First-principles data

Crystal, Space group, Theory, Result
rhombohedral silver antimony telluride, -, r2SCAN meta-GGA, "volume of the unit cell (hexagonal axes, 12 atoms) 339.7 Å³"
cubic cobalt diantimonide (CoSb2), Pa-3, GGA-PBEsol, volume of the conventional unit cell 235.2 Å³; number of atoms in the cell 12; volume per atom 19.60 Å³
tetragonal strontium thioaluminate (SrAl2S4), I422, r2SCAN meta-GGA, unit cell volume (Z = 2) 331.2 Å³; volume per atom 23.66 Å³
trigonal GaInP2, P3m1, GFN1-xTB (tight binding), unit-cell volume 193.2 Å³; number of formula units Z 2
CsTl2CuTiTe4, P212121, GGA-PBEsol, volume of the conventional unit cell 1221 Å³; number of formula units Z 4
tetragonal ThOPo, P4/nmm, rVV10, unit cell volume 153.6 Å³; number of atoms in the cell 6
tetragonal Al2Pd5Sc, I4/mmm, r2SCAN meta-GGA, unit cell volume 238.9 Å³; number of atoms in the cell 16
MgN2Cl2, C2/m, r2SCAN+rVV10, unit cell volume 211.2 Å³; number of formula units Z 2; volume per atom 21.12 Å³
trigonal MoNbCN, P3m1, r2SCAN meta-GGA, volume of the conventional unit cell (Z = 1) 42.84 Å³
triclinic Te2As2S, P-1, r2SCAN+D3(BJ)-ATM, volume of the unit cell (10 atoms) 285.5 Å³
tetragonal ordered PbZr0.5Ti0.5O3, P4/mmm, GGA-PBEsol, unit-cell volume 131.9 Å³; number of atoms in the cell 10
chalcopyrite zinc silicon phosphide, -, r2SCAN meta-GGA, unit cell volume 302.6 Å³; number of atoms in the cell 16
Pd2HfGa, Fm-3m, GGA-PBE, unit cell volume 265.6 Å³; number of formula units Z 4
titanium nitride (TiN), -, rVV10, unit cell volume (8 atoms) 78.08 Å³
zinc oxide (ZnO), -, GGA-PBEsol, unit cell volume 47.16 Å³; number of formula units Z 2
tetragonal ZnRh2Ir, I-4m2, GGA-PBEsol, volume of the conventional unit cell 108.2 Å³; number of formula units Z 2
LiAgP2, Cc, GGA-PBEsol, conventional cell volume 272.3 Å³; number of formula units Z 4; volume per atom 17.02 Å³
monoclinic In4NAs3, Cm, HSE06 hybrid DFT, cell volume 394.2 Å³; number of atoms in the cell 16; volume per atom 24.64 Å³
cubic NiZn3O4, Pm-3m, GGA-PBE, unit-cell volume 79.28 Å³; number of formula units Z 1
rhombohedral SnIn4Se8, R3m, GGA-PBEsol, "unit cell volume (hexagonal axes, Z = 3) 1048 Å³"
Hf2P3, Cmcm, PET-OMat-S (machine-learned potential), conventional cell volume 362.4 Å³; number of atoms in the cell 20
cubic SnReNi2, Fm-3m, SevenNet-l3i5 (machine-learned potential), volume of the conventional unit cell (Z = 4) 226.1 Å³
trigonal TaB6, P-3m1, r2SCAN meta-GGA, volume of the conventional unit cell (56 atoms) 466.5 Å³; volume per atom 8.330 Å³
CsRbI2O6, Pm, HSE06 hybrid DFT, unit-cell volume 200.9 Å³; number of atoms in the cell 10; volume per atom 20.09 Å³
rhombohedral ZnHg3STe3, R3m, r2SCAN meta-GGA, volume of the conventional unit cell (hexagonal axes) 746.7 Å³; number of formula units Z 3
tetragonal CsClF, I4/mmm, PBEsol+D3, volume of the unit cell 330.8 Å³; number of atoms in the cell 12; volume per atom 27.57 Å³
monoclinic Sn6CuAu3Pd2, C2/m, GGA-PBEsol, cell volume V (24 atoms) 497.7 Å³
trigonal ordered NbS0.5Se1.5, P3m1, r2SCAN+D3(BJ), cell volume V 129.2 Å³; number of atoms in the cell 6
monoclinic Mg3SeTe2, Cm, HSE06 hybrid DFT, conventional cell volume (Z = 2) 371.9 Å³
rhombohedral Na3CaFe2P3O12, R-3c, r2SCAN+U, "unit cell volume (hexagonal axes, Z = 6) 1508 Å³"
Nb3Pd, P4/mmm, GGA-PBEsol, cell volume 67.00 Å³; number of atoms in the cell 4
trigonal ZnCdSSe, P3m1, Stillinger-Weber (force field), unit cell volume 94.39 Å³; number of formula units Z 1